formula, symmetry, theory, result, observed
potassium yttrium sulfide (KYS2), R-3m, r²SCAN, density ρ 3.08 g cm⁻³; formation energy ΔEcp relative to the most competing phases -210 meV atom⁻¹; cohesive energy 4.91 eV atom⁻¹, -
sodium lithium beryllium fluoride (NaLiBe2F6), C2/c, GGA-PBE, density ρ 2.55 g cm⁻³; formation energy ΔEcp relative to the most competing phases 7 meV atom⁻¹; cohesive energy 4.83 eV atom⁻¹, -
BeGeP2, I-42d, r²SCAN, density ρ 3.41 g cm⁻³; formation energy ΔEcp relative to the most competing phases -41 meV atom⁻¹; cohesive energy 3.95 eV atom⁻¹, -
neodymium tin sulfide (Nd2SnS5), Pbam, r²SCAN, density ρ 5.33 g cm⁻³; formation energy ΔEcp relative to the most competing phases -15 meV atom⁻¹, "density = 5.504 g/cm³ (orthorhombic, calculated from X-ray cell)"
calcium magnesium phosphide (Ca2MgP2), Pnma, r²SCAN, density ρ 2.33 g cm⁻³; formation energy ΔEcp relative to the most competing phases 11 meV atom⁻¹; cohesive energy 3.77 eV atom⁻¹, -
lithium beryllium oxide (Li2Be2O3), C2/m, r²SCAN, density ρ 2.37 g cm⁻³; formation energy ΔEcp relative to the most competing phases 18 meV atom⁻¹; cohesive energy 5.29 eV atom⁻¹, -
tantalum palladium boride (Ta2PdB2), P4/mbm, GGA-PBE, density ρ 13.36 g cm⁻³; formation energy ΔEcp relative to the most competing phases 171 meV atom⁻¹; cohesive energy 7.04 eV atom⁻¹; DOS(EF) 0.46 per eV per atom, -
CsThBrCl3F, Pnma, r²SCAN+rVV10, density ρ 3.70 g cm⁻³; cohesive energy 4.64 eV atom⁻¹, -
SrPd, Fm-3m, r²SCAN, density ρ 5.51 g cm⁻³; cohesive energy 3.37 eV atom⁻¹; DOS(EF) 0.041 per eV per atom, -
KSbTe2, Fdd2, r²SCAN+rVV10, density ρ 4.68 g cm⁻³; formation energy ΔEcp relative to the most competing phases 36 meV atom⁻¹; cohesive energy 2.76 eV atom⁻¹, -
sodium tin oxide (Na2Sn2O3), C2, r²SCAN, density ρ 4.48 g cm⁻³; formation energy ΔEcp relative to the most competing phases 114 meV atom⁻¹; cohesive energy 3.99 eV atom⁻¹, -
Hf2Rh2SiTe, P-4m2, r²SCAN, density ρ 10.31 g cm⁻³; cohesive energy 6.02 eV atom⁻¹, -
Li3Fe6O10, P1, r²SCAN+U, density ρ 4.58 g cm⁻³; formation energy ΔEcp relative to the most competing phases 63 meV atom⁻¹, -
LiMnSb, F-43m, r²SCAN, density ρ 4.53 g cm⁻³; cohesive energy 2.91 eV atom⁻¹, -
strontium cadmium fluoride (Sr2CdF6), P-62m, r²SCAN, density ρ 5.50 g cm⁻³; formation energy ΔEcp relative to the most competing phases 46 meV atom⁻¹; cohesive energy 4.72 eV atom⁻¹, -
ZrSCl, Pmmn, GGA-PBEsol, density ρ 3.86 g cm⁻³; DOS(EF) 0.38 per eV per atom, -
LuSbO3, Pnma, r²SCAN, density ρ 8.11 g cm⁻³; formation energy ΔEcp relative to the most competing phases 146 meV atom⁻¹; cohesive energy 5.61 eV atom⁻¹, -
α-manganese(II) sulfide, Fm-3m, GGA-PBE, density ρ 4.05 g cm⁻³; cohesive energy 3.90 eV atom⁻¹, "density = 4 g/cm³ (α, cubic, 298 K), cohesive energy = 185 kcal/mol, or 4.01 eV per atom (six-coordinate structure)"
Ni3As2Se2, P-3m1, r²SCAN, density ρ 7.01 g cm⁻³; formation energy ΔEcp relative to the most competing phases 9 meV atom⁻¹; cohesive energy 3.86 eV atom⁻¹; DOS(EF) 0.41 per eV per atom, -
silver gold chloride (Ag2AuCl4), Cmmm, r²SCAN+rVV10, density ρ 5.81 g cm⁻³; cohesive energy 2.74 eV atom⁻¹; DOS(EF) 0.13 per eV per atom, -
lithium calcium nitride (LiCaN), P4_2/mmc, r²SCAN, density ρ 2.21 g cm⁻³; cohesive energy 3.58 eV atom⁻¹, -
Ba2Al2GeSi, P-6m2, r²SCAN+rVV10, density ρ 4.28 g cm⁻³; formation energy ΔEcp relative to the most competing phases -3 meV atom⁻¹; cohesive energy 4.01 eV atom⁻¹; DOS(EF) 0.45 per eV per atom, -
intermetallic CaNi2Cd2Zn, P6/mmm, r²SCAN, density ρ 6.98 g cm⁻³; formation energy ΔEcp relative to the most competing phases 103 meV atom⁻¹; cohesive energy 2.67 eV atom⁻¹; DOS(EF) 0.55 per eV per atom, -
calcium beryllium germanide (CaBeGe), P4/nmm, r²SCAN, density ρ 3.62 g cm⁻³; formation energy ΔEcp relative to the most competing phases 66 meV atom⁻¹; cohesive energy 3.70 eV atom⁻¹; DOS(EF) 0.10 per eV per atom, -